Simulation summary

We ran Boltzmann equation in r2SCAN on MoBa₃N₃ in No. 176 and found that its relative coherence contribution to the lattice thermal conductivity at 300 K (BTE, r2SCAN) is 5.03 % and its mean relative phonon linewidth at 300 K (BTE, r2SCAN) is 3.49 %.

We ran DFT-r2SCAN on the (100) surface of DyCoSn in Pnma (ending in Dy over Co) and found that its work function is 2.58 eV.

We ran r2SCAN+rVV10 on TaC(001) (rock salt structure) with a Cr(110) overlayer and found that its ideal work of separation (W_sep) is 3.16 J/m², its work of adhesion W_ad (at most 2γ_metal) is 3.16 J/m², its Young contact angle θ_Y is 89 deg and its separation between the metal and substrate slabs is 1.76 angstrom.

When Y vacancy in CaYCuTeSe2 in Cmcm (in the growth that favours it most) is calculated with r2SCAN+rVV10 with HSE06 band edges (remark: further charges may be stable), the midgap formation energy is 1.67 eV.

When magnesium thioaluminate in No. 62 (at T = 600 K) is calculated with DFT-r2SCAN, the κ_ph ∥ a is 1.9 W/(m·K), the lattice thermal conductivity along the b axis is 2.8 W/(m·K) and the κ_L,c is 3.7 W/(m·K).

We ran r2SCAN + spin-orbit coupling on TaMnCu₆Se₈ in No. 216 and found that its orbital moment of Cu for c-axis magnetisation is 0.007 μB and its μ_orb of Cu (spins ∥ a) is 0.007 μB.

When a film of cubic CaSe(100) on rhombohedral Bi₂Se₃(0001) is calculated with r2SCAN+rVV10 with HSE06 band edges, the valence band discontinuity ΔE_v (positive if higher in the film) is 0.572 eV and the conduction band discontinuity ΔE_c (positive if higher in the film) is 3.20 eV.

When CrAg₃O₄F in No. 215 is calculated with DFT-r2SCAN, the mean energy of the longitudinal polar phonons is 35 meV.

When ZnPt₃Ba₃ in No. 63 is calculated with DFT-r2SCAN, the spectral reflectance R(λ) at 450 nm is 40 %, the spectral reflectance R(λ) at 550 nm is 43 %, the spectral reflectance R(λ) at 633 nm is 41 % and the spectral reflectance R(λ) at 650 nm is 42 %.

When lead sulphide (010) in No. 11 (d_slab = 4.0 Å) is calculated with DFT-HSE06, the surface ionisation energy is 5.11 eV. Experimentally, PbS (Fm-3m) has a surface ionisation energy of 5 eV (photoemission threshold).

We ran DFT-r2SCAN on Zn3In2Te6 in R3 (remark: signs depend on the cell's orientation) and found that its second-order non-linear optical coefficient d33 is 122 pm/V, its second-order non-linear optical coefficient d31 is -31.0 pm/V, its second-order non-linear optical coefficient d11 is 14.1 pm/V and its second-order non-linear optical coefficient d22 is -0.73 pm/V.

When TlAsS2O8 in R-3 is calculated with DFT-r2SCAN, the NN S–O separation is 1.45 angstrom, the NN As–O separation is 2.14 angstrom and the NN Tl–O separation is 2.98 angstrom.

We ran DFT-PBEsol on NbLaPO in No. 129 and found that its N(E) within ~0.2 eV of E_F is 0.466 states/eV per atom.

We ran r2SCAN+rVV10 with HSE06 band edges on a tetragonal ZrSiSe(001)/tetragonal AgYTe₂(001) stack (remark: this method failed a lab check: a barrier's change between two metals on one substrate) and found that its Schottky barrier Φ_n is 1.13 eV and its Schottky barrier Φ_p is 0.306 eV.

We ran DFT-r2SCAN on Co5Ga4Al in P4/mmm and found that its average QTAIM atomic volume of Co is 13.0 Å^3, its average QTAIM atomic volume of Ga is 11.4 Å^3 and its average QTAIM atomic volume of Al is 5.1 Å^3.

When the Zn_Al-Hf_Al associate in sapphire (aluminium oxide) is calculated with PBE0 (remark: Hf_Al–Zn_Al(-2) is lower with its parts further apart), the double acceptor level (2−/−) above E_v is 8.08 eV.

We ran DFT-r2SCAN on CaSrSi₂ in No. 26 and found that its C44 is 31.9 GPa, its C55 is 46.7 GPa and its C66 is 37.7 GPa.

We ran DFT-r2SCAN on CuCo₂Nb₃ in No. 123 and found that its calculated band-gap energy is 0.00 eV.

We ran DFT-r2SCAN on BeAu on Si(111) and found that its interface energy E_int is 0.67 J/m².

We ran r2SCAN shifted to the HSE06 gap + spin-orbit coupling on bismuth magnesium titanate in No. 14 and found that its zero-frequency electronic refractive index is 2.54, its ε_inf is 6.47, its real part of the complex refractive index at 589 nm is 2.70, its long-wavelength Δn is 0.063, its birefringence Δn at 589 nm is 0.077 and its Abbe number is 13.

We ran DFT-r2SCAN on Ba₃YB₃O₉ in No. 148 and found that its average on-site force constant of Ba is 105 N/m, its average on-site force constant of Y is 240 N/m, its average on-site force constant of B is 601 N/m and its average on-site force constant of O is 281 N/m.

We ran DFT-r2SCAN on Mn₅UP₃ in No. 62 and found that its bulk modulus B_0 is 101 GPa.

When Ti₅Sb₃S in No. 193 is calculated with DFT-r2SCAN, the real dielectric function ε_1(633 nm) is 0.46 and the imaginary dielectric function ε_2(633 nm) is 18.

We ran r2SCAN+rVV10 on a film of hexagonal MoS₂(0001) on monoclinic Zn₂V₂O₇(110) and found that its separation work is 0.280 J/m², its d_min (film–substrate) is 2.94 angstrom and its interface dipole Δ is -0.0672 eV.